* hexagonal BiCo3C9O9 (P63mc), scheme: MBD-FI, parts: molecules: HSE06+MBD-FI (on r²SCAN+rVV10's structures) lattice energy in HSE06+MBD-FI 108.0 kJ/mol